Task: estimate the DFT (r2SCAN) result for the Fe2Ir (010) surface in #63.
Answer: electron work function 5.01 eV

Q: What does r2SCAN+rVV10 give for C12H10Br2CdN4S2 in #15?
A: The electron band mass is 25.00 m₀.

Task: estimate the DFT (LDA) result for In2SbSe in #123.
Answer: wavenumber of the lowest-lying optical phonon at the Brillouin zone centre (negative if imaginary) 23.86 cm-1

Q: What does r2SCAN+rVV10 give for C20H14O10Zn in #2?
A: The electron effective mass m_n* (density of states) is 7.2 m₀, the N_C (300 K) is 4.9e+20 cm^-3, the CB1–CB2 separation is 0.32 eV, the effective mass of a hole (m*_h) is 8.4 m₀, the valence-band density-of-states effective mass is 11 m₀ and the effective density of states at the valence band edge at 300 K is 9.8e+20 cm^-3.

Task: estimate the DFT (r2SCAN) result for TiFe6Ga in #65.
Answer: L* (CIELAB colour) 77, a* 0.00, CIELAB b* 1 and CIELAB chroma 1

Task: estimate the r2SCAN+rVV10 result for In3As2Te in #164.
Answer: ΔH_f -0.28 eV atom⁻¹

Q: What does r2SCAN+rVV10 shifted to the HSE06 gap give for Cs2TlIF2 in #123?
A: The lowest photon energy with direct absorption coefficient α_dir ≥ 1 μm⁻¹ is 2.84 eV, the calculated optical absorption onset relative to E_g is 0.07 eV, the lowest photon energy with direct absorption coefficient α_dir ≥ 10 μm⁻¹ is 4.36 eV, the absorption coefficient at 589 nm from direct transitions is 0.00 per μm and the η_max of an ideal 0.5 μm thick solar cell (direct transitions only) is 6.0 %.

Task: estimate the DFT (r2SCAN) result for the (010) surface of Ba(N3)Cl in P21/m (ending in Ba(N3)Cl over Ba(N3)Cl, from the bulk band edges).
Answer: surface electron affinity 1.58 eV